Formula & Space group & System & Method & Remark & Result \\
\hline
plutonium tribromide & C2/m & - & r2SCAN+rVV10 & - & calculated layer band gap 0.65 eV; calculated layer band gap with spin-orbit coupling 0.62 eV \\
Ta2Se3 & C2/m & - & r2SCAN & metallic, and in good metals electrons carry most of the heat & bulk over shear modulus 1.50; longitudinal sound speed 3.53 km/s; transverse sound speed 2.09 km/s; mean sound speed 2.32 km/s; Debye temperature 252 K; minimum lattice thermal conductivity 0.57 W/(m K) \\
Sn$_{3}$In$_{3}$RhNi$_{5}$ & Pmm2 & - & r2SCAN & - & states at the Fermi level 0.52 per eV per atom \\
tetradymite-type Bi$_{2}$Te$_{2}$Se & R$\bar{3}$m & Te 3d photoelectron line, reference: NiTe2, in space group 164 & r2SCAN & - & binding energy from the valence band top 572.10 eV; binding energy shift -0.52 eV; initial state part of the shift -0.92 eV; screening part of the shift 0.40 eV \\
AlCoY & Pnma & - & r2SCAN & - & field gradient Vzz (Al) -1.80 ×10²¹ V/m²; field gradient's asymmetry (Al) 0.04; quadrupole coupling size (Al) 6.38 MHz; highest NQR line (Al) 1.91 MHz \\
Ag$_{2}$PoSe$_{3}$ & C2/c & - & r2SCAN+rVV10 & - & unscreened plasma energy of free electrons 1.55 eV; least unscreened plasma energy over polarisations 0.89 eV; lowest plasmon 15.24 eV; plasmonic quality −ε1/ε2 at 633 nm 0.06; sunlight absorbed by an opaque piece 37 %; daylight through a 10 nm film 16 % \\
CsTl3In2Cl6 & C2/m & - & HSE06 & - & calculated band gap 3.08 eV \\
ordered WGe$_{0.5}$Si$_{1.5}$ & P4/mmm & - & LDA & - & volume 13.5 Å³/atom \\
MnMg$_{3}$Te$_{4}$ & Pmn2$_{1}$ & - & r2SCAN+rVV10 & - & largest spin moment within a sphere 4.41 μB; best other order less best altermagnet -1.1 meV per magnetic atom \\
PdNi & Fd$\bar{3}$m & elements: metals & r2SCAN & - & energy of the cheapest swap of two unlike atoms 0.77 eV \\
yttrium scandate & Ibca & point defect Zr$_{Y}$, 8e site at (0, 0.25, 0.04), most favorable growth conditions for the defect & r2SCAN with HSE06 band edges & - & formation energy with Fermi level at valence band top (charge +1) -4.43 eV; formation energy with Fermi level at valence band top (charge -1) 5.53 eV; formation energy with Fermi level at valence band top (charge -2) 10.88 eV; formation energy with Fermi level at valence band top (charge -3) 16.35 eV \\
Ga$_{2}$La (10$\bar{1}$0) surface & P6/mmm & top layer a half layer of La, then Ga & r2SCAN & - & surface energy 1.33 J/m2 \\
Mg2Mn2Ti & I4/mmm & - & optB88-vdW & doubtful: it includes the strain energy of another functional's geometry & formation energy 0.09 eV/atom \\
AlCo$_{2}$Si$_{2}$ & P$\bar{3}$m1 & under +1.12% shear between [1$\bar{1}$00] and [11$\bar{2}$0] & r2SCAN & - & mean distance to the nearest neighbour 2.268 Å; shortest distance from Co to its first shell of neighbours 2.246 Å; longest distance from Co to its first shell of neighbours 2.705 Å \\
Pt(111) on top of CuPN$_{2}$(110) & - & - & r2SCAN+rVV10 & this method failed a lab check: work of separation & work of separation 2.58 J/m² \\
lithiowodginite (Ta$_{3}$LiO$_{8}$) & - & point defect v$_{Li}$, Δμ at the growth limit of lowest defect ΔH$_{f}$ & r2SCAN with HSE06 band edges & further charges may be stable & formation energy with Fermi level in mid gap 0.86 eV \\